DFT results

Cs2MoBr6 (space group Fm-3m) was studied in HSE06 hybrid DFT, where its M_tot per f.u. equals 2.00 μ_B.

Mo2O5 (space group P21/m) was studied in r2SCAN+U, where its M_tot per f.u. equals 0.00 μ_B.

Within r2SCAN+rVV10, YZr2Te3 (space group P63/mmc) is found to have a M_tot per f.u. of 0.00 μ_B.

Na3PuO4 (space group Fmmm) was studied in PBEsol+SOC (remark: another spin order may be lower), where its M_tot per f.u. equals 2.62 μ_B.

MnHf4S8 (space group R-3m) was studied in r2SCAN meta-GGA, where its M_tot per f.u. equals 0.00 μ_B.

Within r2SCAN meta-GGA, Cr3MnB2 (space group F222) is found to have a M_tot per f.u. of 0.00 μ_B.

GeRuO3 (space group Cmc21) was studied in r2SCAN meta-GGA (remark: the magnetic order is undecided), where its M_tot per f.u. equals 0.21 μ_B.

Within r2SCAN meta-GGA, CoPd (space group R-3m) is found to have a M_tot per f.u. of 2.21 μ_B.

Within r2SCAN meta-GGA, Cs2AuBi (space group P42/m) is found to have a M_tot per f.u. of 0.00 μ_B.

Within DFT (PBEsol), titanium trifluoride (space group Pm-3m) is found to have a M_tot per f.u. of 1.0 μ_B.

CoNiCuPd (space group Pmm2) was studied in DFT (PBE) (remark: another spin order may be lower), where its M_tot per f.u. equals 2.57 μ_B.

Within r2SCAN meta-GGA, LiGdZn2Ge2 (space group P63/mmc) (remark: the magnetic order is undecided) is found to have a M_tot per f.u. of 0.00 μ_B.

LiY2SbO6 (space group R3) was studied in r2SCAN meta-GGA, where its M_tot per f.u. equals 0.00 μ_B.

Within r2SCAN+rVV10, YAl3Se6 (space group C2/c) is found to have a M_tot per f.u. of 0.00 μ_B.

Within r2SCAN meta-GGA, La8PbGe5 (space group I-4) is found to have a M_tot per f.u. of 0.00 μ_B.

Within DFT-LDA, Fe3Co4Ni (space group Amm2) (remark: another spin order may be lower) is found to have a M_tot per f.u. of 13.94 μ_B.

Hf36CuSn18P17 (space group P-3m1) was studied in r2SCAN meta-GGA, where its M_tot per f.u. equals 0.00 μ_B.

Within DFT (PBEsol), CuAl2-type dimanganese boride (remark: in its own antiferromagnetic order) is found to have a M_tot per f.u. of 0.00 μ_B.

Ni7Pd (space group Fm-3m) was studied in revPBE, where its M_tot per f.u. equals 4.84 μ_B.

Within r2SCAN meta-GGA, Hf15TcO32 (space group Cm) (remark: the magnetic order is undecided) is found to have a M_tot per f.u. of 3.00 μ_B.

Within r2SCAN meta-GGA, HeCa3Al2O6 (space group I4/mmm) is found to have a M_tot per f.u. of 0.00 μ_B.

Nd2S3 (space group Pnma) was studied in HSE06+D3 (remark: 4f moments left out), where its M_tot per f.u. equals 0.00 μ_B.

Within DFT (PBEsol), CoPd5 (space group R32) is found to have a M_tot per f.u. of 3.91 μ_B.

Within r2SCAN meta-GGA, Nb3C2Sb (space group P63/mmc) is found to have a M_tot per f.u. of 0.00 μ_B.

Within r2SCAN meta-GGA, Ag2ZnSiTe4 (space group I-4) is found to have a M_tot per f.u. of 0.00 μ_B.

CaIn5Sn2 (space group P4/mmm) was studied in r2SCAN meta-GGA, where its M_tot per f.u. equals 0.00 μ_B.

Ce3TlO (space group Pm-3m) was studied in r2SCAN+rVV10 (remark: the magnetic order is undecided), where its M_tot per f.u. equals 0.00 μ_B.

Fe3Ga2Si2 (space group I4/mmm) was studied in r2SCAN meta-GGA, where its M_tot per f.u. equals 0.00 μ_B.

Within DFT (PBEsol), γ′-TiCo3 is found to have a M_tot per f.u. of 2.41 μ_B.

Sc2TiCo3 (space group P2/m) was studied in DFT (PBEsol) (remark: another spin order may be lower), where its M_tot per f.u. equals 1.02 μ_B.

Within r2SCAN meta-GGA, CoRh2 (space group P42/mnm) is found to have a M_tot per f.u. of 4.05 μ_B.

Hf2NbTiO8 (space group P-42m) was studied in r2SCAN meta-GGA (remark: doubtful: the run may have ended in a false, metastable or unconverged electronic or spin state), where its M_tot per f.u. equals 0.00 μ_B.